DFT results

With PET-OMat-S (machine-learned potential), we obtain for SbCu (P63/mmc) a cell volume V of 78.80 Å³ and a number of formula units Z of 2.

With DFT (r2SCAN), we obtain for Bi2FeGaO6 (R3) a cell volume V (hexagonal axes, Z = 3) of 371.1 Å³.